According to HSE06, the Mg(2p3/2) photoemission peak of wolframite-type magnesium molybdate has an electron binding energy with the valence band edge E_v taken as zero of 46.83 eV.

At the r2SCAN level, the O(1s) photoemission peak of rhombohedral Ba3Y4O9 (R32) (reference: IrO2, in space group 136) shows an electron binding energy with the valence band edge E_v taken as zero of 527.31 eV, a core-level shift (CLS) of -2.69 eV, an initial-state core-level shift of -4.16 eV and a final-state screening contribution to the chemical shift of 1.47 eV.

According to HSE06, the Te 3d5/2 core level of CuAlTe2 (I-42d) has an electron binding energy with the valence band edge E_v taken as zero of 569.59 eV.

At the HSE06 level, the Ba(3d5/2) photoemission peak of hexagonal Ba4Ta2O9 (P6_3/m) shows an electron binding energy with the valence band edge E_v taken as zero of 773.35 eV.

According to HSE06, the Mo(3d5/2) photoemission peak of rhombohedral molybdenum(IV) sulfide has an electron binding energy with the valence band edge E_v taken as zero of 227.48 eV.

At the r2SCAN level, the Si 2p core level of β-MoSi2 (P6222) (reference: silicon, in space group 227) shows an electron binding energy with the valence band edge E_v taken as zero of 100.11 eV, a core-level shift (CLS) of 1.32 eV, an initial-state core-level shift of 1.47 eV and a final-state screening contribution to the chemical shift of -0.16 eV.

According to r2SCAN, the N(1s) photoemission peak of orthorhombic caesium guanidinate (Pnma) (reference: TiN, in space group 225) has an electron binding energy with the valence band edge E_v taken as zero of 397.03 eV, a core-level shift (CLS) of -0.14 eV, an initial-state core-level shift of -2.41 eV and a final-state screening contribution to the chemical shift of 2.26 eV.

According to HSE06, the Cu(2p3/2) photoemission peak of orthorhombic BaCuScSe3 (Cmcm) has an electron binding energy with the valence band edge E_v taken as zero of 929.84 eV.

According to HSE06, the Mo(3d5/2) photoemission peak of epsilon-molybdic oxide has an electron binding energy with the valence band edge E_v taken as zero of 228.75 eV.

At the r2SCAN level, the B(1s) photoemission peak of cubic Zn4B6O12S (I-43m) (reference: ZrB2, in space group 191) shows an electron binding energy with the valence band edge E_v taken as zero of 189.76 eV, a core-level shift (CLS) of 1.86 eV, an initial-state core-level shift of -1.01 eV and a final-state screening contribution to the chemical shift of 2.87 eV.

According to HSE06, the Si(2p3/2) photoemission peak of monoclinic Cu2SiS3 (Cc) has an electron binding energy with the valence band edge E_v taken as zero of 100.93 eV.

According to HSE06, the N 1s core level of BN (Fmm2) has an electron binding energy with the valence band edge E_v taken as zero of 395.62 eV.